First-principles data

## Ru4SnGe3 (space group R3)
r²SCAN results
volume of the unit cell (hexagonal axes): 361.4 Å³
number of formula units Z: 3
volume per atom: 15.06 Å³

## InMgSr3 (space group Cmcm, orthorhombic)
SevenNet-l3i5 (machine-learned potential) results
volume of the unit cell: 770.3 Å³
number of atoms in the cell: 20
volume per atom: 38.52 Å³